Simulation summary

* intermetallic Ru3CuAl2 (#156): PET-OMAD-S (machine-learned potential) wavenumber of the lowest-lying optical phonon at the Brillouin zone centre (negative if imaginary) 60.84 cm⁻¹
* CaRu2O6 (calcium ruthenium oxide) (#162): r²SCAN energy above the hull (EAH) 0.0 meV per atom, cohesive energy 5.18 eV per atom, mass per unit volume 4.93 g/cm^3
* intermetallic Ti4TaNi5Sn5 (#160): r²SCAN plasma frequency 1.82 eV, rms band velocity at the Fermi level 2.72 ×10⁵ m/s, bulk resistivity × electron mean free path 40.9 ×10⁻¹⁶ Ω m², ħω_p,min 1.29 eV, ωp,max 2.03 eV, figure of merit ρλ along the optimal transport axis 33.0 ×10⁻¹⁶ Ω m²
* TlCuPdF5 (thallium copper palladium fluoride) (#74): HSE06 maximum absolute site-projected moment within Cu spheres 0.83 μ_B
* intermetallic Pt3Cu2 (#166), P = 8 GPa: r²SCAN (remark: doubtful: the average over energy may be far from the value at the Fermi level itself, and can even change the other way) N(E) within ~0.2 eV of EF 0.743 states/eV per atom
* intermetallic Ni5Cu2Ga2 (#12): r²SCAN bulk modulus 182 GPa
* intermetallic Co2AuCu2In (#156): r²SCAN net spin moment 0.49 Bohr magnetons per atom
* intermetallic MgTi3Pt4 (#166): SevenNet-0 (machine-learned potential) C11 206.8 GPa, C12 151.9 GPa, C13 135.5 GPa, C33 215.9 GPa, C44 -15.67 GPa
* Sc2Ti2CBi2(001) slab (#139), film 22.3 angstroms in thickness: GGA-PBEsol surface formation energy 0.57 J m-2
* Ca2MgIr4Sn3 (P-4m2): r²SCAN optical absorption per unit volume of a small spherical particle in water between 400 and 700 nm 20 μm²/μm³, optical absorption per unit volume of a small spherical particle in water between 700 and 1350 nm 5.3 μm²/μm³
* K4MgH6 (P4/mnc): r²SCAN energy above the hull (EAH) 58 meV per atom, cohesive energy 2.01 eV per atom, mass per unit volume 1.45 g/cm^3
* barium tetragermanate-type BaSi4O9 (#150): r2SCAN with HSE06 band edges (remark: only lower bounds) EC − EF at the n-type dopability limit 0.83 eV
* intermetallic TiRhPdIn (#216): r²SCAN (remark: elastically unstable) mass per unit volume 9.66 g/cm^3
* intermetallic ZnRuGa (#47): SevenNet-l3i5 (machine-learned potential) bulk modulus 116 GPa
* tin disulfide (SnS2) (#166): HSE06 theoretical band gap 2.17 eV [expt.: SnS2 (CdI2 type, berndtite, P-3m1): band gap 2.2 eV]
* Ag2Al2SeS3 (#5): r²SCAN largest ωLO among the polar modes 486 cm⁻¹
* LaPtSbO6 (#149), (0001) plane strained biaxially by +1.6%, remaining dimensions unchanged: HSE06 theoretical band gap 4.00 eV
* Sn2Si2CGe3 (#25): GGA-PBEsol wavenumber of the lowest-lying optical phonon at the Brillouin zone centre (negative if imaginary) 46.64 cm⁻¹
* intermetallic Sr2Zn15In2 (#166): r²SCAN real dielectric function ε1(633 nm) -19, imaginary relative permittivity (2nk) at 633 nm 40
* Sc2AlGe2 (scandium aluminum germanide) (#12): r²SCAN DOS(EF) 0.33 per eV per atom
* intermetallic La6MgCo2 (#71): r²SCAN (ρλ)_max (worst transport axis) 33.1 ×10⁻¹⁶ Ω m²
* intermetallic Hf8Co2Pt (#12): r²SCAN optical absorption per unit volume of a small spherical particle in water between 400 and 700 nm 13 μm²/μm³, optical absorption per unit volume of a small spherical particle in water between 700 and 1350 nm 4.2 μm²/μm³
* CdZrTeO6 (#149): r2SCAN+rVV10 bulk modulus 126 GPa
* Na3Ca2SbO6 (#70): r²SCAN energy above the hull (EAH) 0.0 meV per atom, cohesive energy 4.57 eV per atom, mass per unit volume 3.96 g/cm^3, DFT+SOC formation energy -2.321 eV per atom